Calculated properties

Crystal; Space group; Case; Method; Result; experiment
F6 K1 Na1 Sn1; Pna2_1; -; r²SCAN; "powder d_eff 0.02 pm/V; d_max for E(2ω) ∥ E(ω) 0.04 pm/V; Miller coefficient 0.028 pm/V"; -
wurtzite aluminium arsenide; P6_3mc; 300 K; r²SCAN; "lattice thermal conductivity 86 W/(m K); lattice thermal conductivity κ_pure of isotopically pure material 86 W/(m K); lattice thermal conductivity κL for 100 nm grains 25 W/(m K); phonon thermal diffusivity 54 mm²/s; volumetric heat capacity at constant volume 1.59 MJ/(m³ K); heat-capacity-weighted relative anharmonic linewidth (% of phonon frequency) 0.29"; AlAs (F-43m): thermal conductivity 84 W/(m K) (bulk, approximate value)
lutetium sesquiselenide; P-3m1; -; r²SCAN; "lowest zone-center optical phonon frequency (negative if imaginary) 42.08 cm⁻¹; orientationally averaged electronic relative permittivity εr,∞ 5.959; orientationally averaged refractive index in the long-wavelength limit 2.441; birefringence Δn (ne − no) -0.470"; -
quadruple perovskite GdCu3Mn4O12; -; -; r²SCAN+U; "magnetization 0.18 T; spin polarization at the Fermi level 100 %"; -